Simulation summary

We ran r2SCAN meta-GGA on yttrium carbodiimide (Y2(CN2)3) (space group R-3c) and found that its rms atomic displacement of yttrium per Cartesian direction at 298 K is 0.091 Å, its rms atomic displacement of carbon per Cartesian direction at 298 K is 0.106 Å and its rms atomic displacement of nitrogen per Cartesian direction at 298 K is 0.122 Å.

When HfZrO4 (space group I41/a) is calculated with r2SCAN meta-GGA, the rms atomic displacement of hafnium per Cartesian direction at 298 K is 0.067 Å, the rms atomic displacement of zirconium per Cartesian direction at 298 K is 0.066 Å and the rms atomic displacement of oxygen per Cartesian direction at 298 K is 0.084 Å.

We ran r2SCAN+rVV10 on NiBi3 (space group Pnma) and found that its rms atomic displacement of nickel per Cartesian direction at 298 K is 0.121 Å and its rms atomic displacement of bismuth per Cartesian direction at 298 K is 0.143 Å.

We ran r2SCAN meta-GGA on Ca2MgSbO6 (space group P21/c) and found that its rms atomic displacement of calcium per Cartesian direction at 298 K is 0.090 Å, its rms atomic displacement of magnesium per Cartesian direction at 298 K is 0.077 Å, its rms atomic displacement of antimony per Cartesian direction at 298 K is 0.067 Å and its rms atomic displacement of oxygen per Cartesian direction at 298 K is 0.092 Å.

When CaLaAgTe3 (space group P21/m) is calculated with r2SCAN+rVV10, the rms atomic displacement of silver per Cartesian direction at 298 K is 0.137 Å, the rms atomic displacement of calcium per Cartesian direction at 298 K is 0.110 Å, the rms atomic displacement of lanthanum per Cartesian direction at 298 K is 0.100 Å and the rms atomic displacement of tellurium per Cartesian direction at 298 K is 0.106 Å.

We ran r2SCAN meta-GGA on LiTa3O8 (space group C2/c) and found that its rms atomic displacement of lithium per Cartesian direction at 298 K is 0.147 Å, its rms atomic displacement of tantalum per Cartesian direction at 298 K is 0.063 Å and its rms atomic displacement of oxygen per Cartesian direction at 298 K is 0.078 Å.

When CuAlTeSe (space group I212121) is calculated with r2SCAN meta-GGA, the rms atomic displacement of copper per Cartesian direction at 298 K is 0.133 Å, the rms atomic displacement of aluminum per Cartesian direction at 298 K is 0.101 Å, the rms atomic displacement of tellurium per Cartesian direction at 298 K is 0.098 Å and the rms atomic displacement of selenium per Cartesian direction at 298 K is 0.099 Å.

We ran r2SCAN meta-GGA on spinel CdCr2S4 (space group Fd-3m) and found that its rms atomic displacement of cadmium per Cartesian direction at 298 K is 0.095 Å, its rms atomic displacement of chromium per Cartesian direction at 298 K is 0.078 Å and its rms atomic displacement of sulfur per Cartesian direction at 298 K is 0.083 Å.

When La2ZnO4 (space group Pnma) is calculated with r2SCAN meta-GGA, the rms atomic displacement of lanthanum per Cartesian direction at 298 K is 0.076 Å, the rms atomic displacement of zinc per Cartesian direction at 298 K is 0.096 Å and the rms atomic displacement of oxygen per Cartesian direction at 298 K is 0.095 Å.

We ran r2SCAN meta-GGA on anatase titanium dioxide (space group I41/amd) and found that its rms atomic displacement of titanium per Cartesian direction at 298 K is 0.070 Å and its rms atomic displacement of oxygen per Cartesian direction at 298 K is 0.082 Å.

We ran r2SCAN meta-GGA on potassium hexafluoroplatinate(IV) (K2PtF6) (space group P-3m1) and found that its rms atomic displacement of potassium per Cartesian direction at 298 K is 0.138 Å, its rms atomic displacement of platinum per Cartesian direction at 298 K is 0.101 Å and its rms atomic displacement of fluorine per Cartesian direction at 298 K is 0.144 Å.

We ran r2SCAN meta-GGA on MgMnVS4 (space group Imm2) and found that its rms atomic displacement of magnesium per Cartesian direction at 298 K is 0.102 Å, its rms atomic displacement of manganese per Cartesian direction at 298 K is 0.092 Å, its rms atomic displacement of vanadium per Cartesian direction at 298 K is 0.090 Å and its rms atomic displacement of sulfur per Cartesian direction at 298 K is 0.099 Å.